With DFT-r2SCAN, we obtain for Ba2Pd3Sn4Ge [P-4m2] an occupation n_5p per Sn atom of 2.9, an occupied Sn 5p band centre relative to E$_{F}$ of -2.69 eV, an occupation n_4s per Ge atom of 1.6, an occupied Ge 4s band centre relative to E$_{F}$ of -8.29 eV, an occupation n_4p per Ge atom of 2.9 and an occupied Ge 4p band centre relative to E$_{F}$ of -3.41 eV.

Calculations on BaMg2(BO3)2 [P-1] with DFT-r2SCAN yield an occupation n_5p per Ba atom of 5.9, a normalized first moment of the occupied Ba 5p projected density of states about the VBM of -10.47 eV, an occupation n_2p per B atom of 1.1, a normalized first moment of the occupied B 2p projected density of states about the VBM of -4.03 eV, an occupation n_2p per O atom of 5.2 and a normalized first moment of the occupied O 2p projected density of states about the VBM of -2.42 eV.

Calculations on C$_{14}$H$_{6}$CuN$_{7}$ [#20] with r²SCAN+rVV10 yield an occupation n_3d per Cu atom of 9.6, a normalized first moment of the occupied Cu 3d projected density of states about the VBM of -0.60 eV, an occupation n_2p per C atom of 2.4, a normalized first moment of the occupied C 2p projected density of states about the VBM of -5.54 eV, an occupation n_2p per N atom of 3.6 and a normalized first moment of the occupied N 2p projected density of states about the VBM of -4.39 eV.

With r²SCAN+rVV10, we obtain for La$_{6}$P$_{3}$OS$_{2}$ [#12] an occupation n_5d per La atom of 1.9, an occupied La 5d band centre relative to E$_{F}$ of -2.94 eV, an occupation n_4f per La atom of 0.2, an occupied La 4f band centre relative to E$_{F}$ of -2.43 eV, an occupation n_3p per P atom of 3.7 and an occupied P 3p band centre relative to E$_{F}$ of -2.51 eV.

With DFT-r2SCAN, we obtain for In$_{2}$PdLa$_{2}$ [#12] an occupation n_5d per La atom of 2.0, an occupied La 5d band centre relative to E$_{F}$ of -1.87 eV, an occupation n_4f per La atom of 0.1, an occupied La 4f band centre relative to E$_{F}$ of -1.46 eV, an occupation n_4d per Pd atom of 9.2 and an occupied Pd 4d band centre relative to E$_{F}$ of -3.41 eV.

Calculations on Mg$_{3}$K$_{2}$GeAs$_{4}$ [#21] with r²SCAN+rVV10 yield an occupation n_3p per K atom of 6.0, a normalized first moment of the occupied K 3p projected density of states about the VBM of -14.37 eV, an occupation n_4s per Ge atom of 1.3, a normalized first moment of the occupied Ge 4s projected density of states about the VBM of -9.19 eV, an occupation n_4p per Ge atom of 2.6 and an occupation n_4s per As atom of 1.8.

With DFT-r2SCAN, we obtain for Y$_{3}$SiS$_{2}$ [#71] an occupation n_4d per Y atom of 2.0, an occupation n_3p per Si atom of 3.2, an occupied Si 3p band centre relative to E$_{F}$ of -2.02 eV, an occupation n_3p per S atom of 4.7 and an occupied S 3p band centre relative to E$_{F}$ of -5.02 eV.

With DFT-r2SCAN, we obtain for In$_{4}$KS$_{5}$Cl [#11] an occupation n_3p per K atom of 6.0, a normalized first moment of the occupied K 3p projected density of states about the VBM of -13.11 eV, an occupation n_5s per In atom of 1.0, a normalized first moment of the occupied In 5s projected density of states about the VBM of -5.38 eV, an occupation n_5p per In atom of 1.5 and an occupation n_3p per S atom of 4.7.

Calculations on HfSnMoO6 [P42nm] with DFT-r2SCAN yield an occupation n_4d per Mo atom of 3.7, a normalized first moment of the occupied Mo 4d projected density of states about the VBM of -3.92 eV, an occupation n_2p per O atom of 5.0 and a normalized first moment of the occupied O 2p projected density of states about the VBM of -4.75 eV.

Calculations on Pt$_{12}$CaB$_{6}$ [#166] with DFT-r2SCAN yield an occupation n_5d per Pt atom of 8.9, an occupied Pt 5d band centre relative to E$_{F}$ of -3.98 eV, an occupation n_2p per B atom of 2.5 and an occupied B 2p band centre relative to E$_{F}$ of -5.36 eV.

With DFT-r2SCAN, we obtain for Rh$_{4}$Ni [#71] an occupation n_3d per Ni atom of 8.7, an occupied Ni 3d band centre relative to E$_{F}$ of -2.17 eV, an occupation n_4d per Rh atom of 8.2 and an occupied Rh 4d band centre relative to E$_{F}$ of -3.12 eV.

With DFT-r2SCAN, we obtain for CuNiV$_{2}$ [#123] an occupation n_3d per V atom of 4.0, an occupied V 3d band centre relative to E$_{F}$ of -1.82 eV, an occupation n_3d per Ni atom of 8.8, an occupied Ni 3d band centre relative to E$_{F}$ of -2.42 eV, an occupation n_3d per Cu atom of 9.7 and an occupied Cu 3d band centre relative to E$_{F}$ of -3.59 eV.